DFT results

Pd2Ni3 (space group C2/m); DFT (LDA); unit cell volume (10 atoms) 118.2 Å³; volume per atom 11.82 Å³
FeNb2S6 (space group C2/m); rVV10; unit cell volume 352.2 Å³; number of atoms in the cell 18
low cristobalite (silicon dioxide); MACE-MPA-0 (machine-learned potential); unit cell volume 186.1 Å³; number of formula units Z 4; volume per atom 15.51 Å³
NiRu₂Ti (space group #123); r2SCAN+rVV10; unit cell volume (4 atoms) 52.03 Å³
6H-cadmium(II) iodide (space group #164); SevenNet-l3i5+D3(BJ) (machine-learned potential); unit cell volume (Z = 3) 320.8 Å³
Zn₂Cd₃S₂Se₃ (space group #8); PET-OMAD-S (machine-learned potential); unit cell volume 485.7 Å³; number of formula units Z 2
AlCoRuTa (space group #99); DFT (LDA); unit cell volume 53.20 Å³; number of formula units Z 1
RbTlS2 (space group I4/mcm); r2SCAN+rVV10; unit cell volume 439.5 Å³; number of atoms in the cell 16
NiMn₄C₂As (space group #187); MACE-MPA-0 (machine-learned potential); unit cell volume 85.88 Å³; number of atoms in the cell 8
manganese dioxide (space group #12); r2SCAN+U; unit cell volume 302.7 Å³; number of formula units Z 10
Sn₂Ni₃Ag₃ (space group #115); MACE-MPA-0 (machine-learned potential); unit cell volume 127.2 Å³; number of formula units Z 1; volume per atom 15.89 Å³
MgSn (space group #225); DFT (LDA); unit cell volume (8 atoms) 203.2 Å³
MnAgF₄ (space group #148); DFT-PBE; unit cell volume (hexagonal axes, Z = 9) 839.7 Å³
lead monoxide (space group #26); r2SCAN+rVV10; unit cell volume (16 atoms) 302.9 Å³
AgKN₂S₆ (space group #160); DFT-PBEsol; unit cell volume (hexagonal axes, 30 atoms) 631.6 Å³
CuAgLa₂ (space group #123); DFT-r2SCAN; unit cell volume (Z = 1) 103.5 Å³
ordered Zn₂Sn₀.₅Si₀.₅O₄ (space group #156); DFT-PBEsol; unit cell volume (14 atoms) 159.9 Å³; volume per atom 11.42 Å³
Ni2AuCuSn4 (space group P-3m1); PET-OMat-S (machine-learned potential); unit cell volume 153.3 Å³; number of atoms in the cell 8; volume per atom 19.17 Å³
Al₂B₂PN₃ (space group #6); DFT-PBEsol; unit cell volume 76.78 Å³; number of atoms in the cell 8; volume per atom 9.598 Å³
inverse perovskite PbBa₃O; DFT-PBEsol; unit cell volume 158.4 Å³; number of formula units Z 1; volume per atom 31.68 Å³
Sr2PdPt (space group Amm2); r2SCAN+rVV10; unit cell volume (8 atoms) 209.2 Å³
CsCaSbCl6 (space group P312); MACE-MPA-0 (machine-learned potential); unit cell volume 355.5 Å³; number of formula units Z 1
AuAgRhSc (space group #47); DFT-PBEsol; unit cell volume 64.53 Å³; number of formula units Z 1; volume per atom 16.13 Å³
Bi2Hg3S2Cl8 (space group C2/m); PBE+D3; unit cell volume 803.7 Å³; number of atoms in the cell 30